DFT results

PbB4O7 (Pmn21), electrons
functional: r²SCAN + spin-orbit coupling
Seebeck coefficient α for a doping density of 1e+18/cm³ at 300 K: -478 uV/K
Seebeck coefficient α for a doping density of 1e+19/cm³ at 300 K: -283 uV/K
Seebeck coefficient α for a doping density of 1e+20/cm³ at 300 K: -116 uV/K

indium gallium selenide InGaSe3 (P21/m)
functional: r²SCAN + spin-orbit coupling
r2SCAN-calculated gap including spin-orbit effects: 1.47 eV

strontium silver indium fluoride SrAg2InF8 (P-1)
functional: r2SCAN
2p-projected electron count per F site in the occupied bands: 5.7
centre of gravity of the occupied F 2p states with respect to the top of the valence band: -3.60 eV

La-Ta-Ir compound LaTaIr (P4/nmm)
functional: r2SCAN
5d-projected electron count per Ir site in the occupied bands: 7.8
band center ε_5d − EF of occupied Ir states: -3.47 eV

beryllium zinc sulfide BeZn3S4 (I-42m), (100)-oriented surface, 7.8 Å film
functional: HSE06
CBM depth below vacuum: 4.88 eV

RbZnP (P63/mmc)
functional: PET-OMat-S+D3(BJ) (machine-learned potential)
lowest optical phonon frequency at Γ (imaginary shown as negative): 52.68 cm⁻¹

Bi3(TeO6)(BO3) (P63)
functional: HSE06
calculated energy gap: 4.03 eV

indium gallium zinc oxide InGaZnO4 (P2/m), missing indium atom neighboring aluminum at the zinc position, an ordered alloy
functional: HSE06
remark: Al_Zn–v_In can rearrange into a lower defect
(-/2-) charge transition level above the VBM: 1.26 eV
(-/2-) charge transition level below the CBM: 1.72 eV